Within SevenNet-l3i5 (machine-learned potential), CeTaSbO (P4/nmm) is found to have a lowest optical phonon at the zone centre (negative if imaginary) of 57.31 cm⁻¹. PtC4O2N2H10Cl2 (P-1) was studied in r2SCAN+rVV10, where its quadrupole coupling size (O) equals 13.4 MHz, its highest NQR line (O) equals 3.71 MHz, its field gradient Vzz (Cl) equals 19.9 ×10²¹ V/m², its field gradient's asymmetry (Cl) equals 0.28, its quadrupole coupling size (Cl) equals 39.3 MHz and its highest NQR line (Cl) equals 19.9 MHz. Within DFT-r2SCAN, a-Zr66.7Co16.6Fe16.6 (remark: a learned potential made the glass) is found to have a harmonic heat capacity (500 K) of 0.307 J/(g K) and a harmonic heat capacity (600 K) of 0.308 J/(g K). Within r2SCAN with spin–orbit coupling, electron carriers in LiGe (I41/a) (remark: The undoped crystal's own electrons and holes change the coefficient by 10 μV/K or more up to 10²⁰ per cm³ at 300 K, up to 10²¹ at 600 K and up to 10²¹ at 900 K, and the second set's often at heavier doping and lower temperature too. Those values, of which some even have their sign reversed, hang on the overlap, and on giving electrons and holes the same relaxation time. r2SCAN can close a real gap. HSE06 gives these bands no gap) is found to have a Seebeck coefficient at 600 K (doping 1e+18 per cm³) of -3 μV/K, a Seebeck coefficient at 600 K (doping 1e+19 per cm³) of -4 μV/K, a Seebeck coefficient at 600 K (doping 1e+20 per cm³) of -19 μV/K and a Seebeck coefficient at 600 K (doping 1e+21 per cm³) of -66 μV/K. Ag2MnGeS4 (Pna21) was studied in DFT-r2SCAN, where its nearest neighbours (Ge–S) equals 2.23 Å, its nearest neighbours (Mn–S) equals 2.40 Å and its nearest neighbours (Ag–S) equals 2.51 Å. SrCa3IrO6 (C2) was studied in r2SCAN shifted to the HSE06 gap, where its refractive index at long wavelengths equals 2.20, its electronic permittivity equals 4.86, its refractive index at 589 nm equals 1.84, its birefringence at long wavelengths equals 0.084, its birefringence at 589 nm equals 0.808 and its onset of direct absorption at 1 per μm equals 1.58 eV. A (010)-oriented surface of LaZn2GaGe (Imm2) (film thickness 8.6 Å) was studied in r2SCAN+SOC, where its surface energy equals 0.9 J/m². La2CoN3 (Immm) was studied in DFT-r2SCAN, where its permittivity at 633 nm (ε1) equals 6.7 and its permittivity at 633 nm (ε2) equals 6.1. Within SG4, CsClF (I4/mmm) is found to have a mean electron effective mass of 2.22 electron masses. Nb on Hf's site next to Si on Hf's site in monoclinic HfO2 (P21/c) was studied in DFT-HSE06, where its transition level above valence band (+2/+1) equals 0.47 eV, its transition level below conduction band (+2/+1) equals 5.22 eV, its transition level above valence band (+1/0) equals 4.06 eV, its transition level below conduction band (+1/0) equals 1.62 eV, its transition level above valence band (0/-1) equals 4.40 eV and its transition level below conduction band (0/-1) equals 1.29 eV. Within DFT-r2SCAN, Y3Mg3AgGa2 (P-62m) is found to have a theoretical band gap of 0.0 eV. Within r2SCAN+rVV10, Rb3CaPb2Cl9 (P-3m1) is found to have a nearest neighbours (Ca–Cl) of 2.67 Å, a nearest neighbours (Pb–Cl) of 2.79 Å and a nearest neighbours (Rb–Cl) of 3.72 Å.